r2SCAN predicts that hafnium zirconium bismuth arsenide (HfZrBiAs) (#187) has an energy above hull (E_hull) of 0.0 meV per atom, an E_coh per atom of 5.15 eV atom⁻¹, a N(E_F) of 0.26 per eV per atom, a bare Sommerfeld coefficient of 2.44 mJ/(mol K²), a crystal density of 10.09 g/cm^3 and a ΔH_f (incl. SOC) of -0.840 eV atom⁻¹.
PBEsol+DMFT predicts that intermetallic HfTa2Fe3 (#123) has an electronic specific heat coefficient C_el/T of 40.710 mJ/(mol K²).
r²SCAN, harmonic predicts that CuN2P (#122) has a r2SCAN ratio of the top to the bottom of the first phonon gap (1 if gapless) of 1.05, a phonon zero-point energy computed with the r2SCAN functional of 91.8 meV per atom and a harmonic vibrational entropy at 298 K from r2SCAN of 64.0 J/(mol K).
r²SCAN+rVV10 predicts that P4Si2Sr3 (#15) has a C_V,m at 50 K of 51.3 J/(mol K), a C_V,m at 100 K of 115.2 J/(mol K), a C_V,m at 200 K of 177.3 J/(mol K), a C_V,m at 298 K of 199.8 J/(mol K), a C_V,m at 600 K of 217.8 J/(mol K) and a C_V,m at 1000 K of 222.3 J/(mol K).
r²SCAN+rVV10 predicts that Ti0.5Hf0.33Al0.17O1.92 glass (remark: a learned potential made the glass) has a phonon entropy at 300 K of 2.09 k_B per atom and a ZPVE of 75.3 meV per atom.
PBEsol+DMFT predicts that the (10-10) surface of Zr3FeAl3Si2 (P-62m) (17.1 Å film) has an electronic specific heat coefficient C_el/T of 14.508 mJ/(mol K²).
r²SCAN+rVV10 gives strontium iron carbide (SrFeC) (#129) an energy above hull (E_hull) of 168 meV per atom, an E_coh per atom of 4.80 eV atom⁻¹, a N(E_F) of 0.25 per eV per atom, a bare Sommerfeld coefficient of 1.80 mJ/(mol K²) and a crystal density of 4.75 g/cm^3.
PBEsol+DMFT predicts that titanium aluminum oxide (Ti2AlO5) (#63) has an electronic specific heat coefficient C_el/T of 9.288 mJ/(mol K²).
r2SCAN predicts that LaYAl (I4mm) has an energy above hull (E_hull) of 95 meV per atom, an E_coh per atom of 4.12 eV atom⁻¹, a N(E_F) of 0.71 per eV per atom, a bare Sommerfeld coefficient of 5.04 mJ/(mol K²) and a crystal density of 4.81 g/cm^3.
r2SCAN predicts that La2ScTaO7 (Imma) has a C_V,m at 50 K of 41 J/(mol K), a C_V,m at 100 K of 99 J/(mol K), a C_V,m at 200 K of 180 J/(mol K), a C_V,m at 298 K of 220 J/(mol K), a C_V,m at 600 K of 257 J/(mol K) and a C_V,m at 1000 K of 268 J/(mol K).
r2SCAN gives AuSb (Fm-3m) an energy above hull (E_hull) of 27 meV per atom, an E_coh per atom of 3.00 eV atom⁻¹, a N(E_F) of 0.47 per eV per atom, a bare Sommerfeld coefficient of 2.20 mJ/(mol K²), a crystal density of 11.43 g/cm^3 and a ΔH_f (incl. SOC) of -0.020 eV atom⁻¹.
r2SCAN gives intermetallic Zr6GaBi2 (#189) an energy above hull (E_hull) of 0.0 meV per atom, an E_coh per atom of 5.15 eV atom⁻¹, a N(E_F) of 0.33 per eV per atom, a bare Sommerfeld coefficient of 7.02 mJ/(mol K²), a crystal density of 8.36 g/cm^3 and a ΔH_f (incl. SOC) of -0.510 eV atom⁻¹.
r2SCAN predicts that AgLa2OP2 (#12) has a C_V,m at 50 K of 43.2 J/(mol K), a C_V,m at 100 K of 87.0 J/(mol K), a C_V,m at 200 K of 124.8 J/(mol K), a C_V,m at 298 K of 136.8 J/(mol K), a C_V,m at 600 K of 146.4 J/(mol K) and a C_V,m at 1000 K of 148.2 J/(mol K).
PBEsol+DMFT predicts that intermetallic Rh3Pt2Ni (#156) (remark: not the ground state) has an electronic specific heat coefficient C_el/T of 42.780 mJ/(mol K²).
r2SCAN predicts that antiperovskite Mn3PdN (Pm-3m) has an energy above hull (E_hull) of 0.0 meV per atom, an E_coh per atom of 4.26 eV atom⁻¹, a N(E_F) of 0.39 per eV per atom, a bare Sommerfeld coefficient of 4.65 mJ/(mol K²) and a crystal density of 7.52 g/cm^3.
r²SCAN+rVV10 predicts that HgZn3Te4 (Pmn21) has a C_V,m at 50 K of 92.8 J/(mol K), a C_V,m at 100 K of 153.6 J/(mol K), a C_V,m at 200 K of 185.6 J/(mol K), a C_V,m at 298 K of 192.8 J/(mol K), a C_V,m at 600 K of 197.6 J/(mol K) and a C_V,m at 1000 K of 199.2 J/(mol K).